DFT results

With PBE, we obtain for SiGe (P6₃/mmc) a conventional cell volume of 73.42 Å³, a number of formula units Z of 2 and a volume per atom of 18.36 Å³.
With HISS, we obtain for C15 PuPt₂ a conventional cell volume (24 atoms) of 449.8 Å³.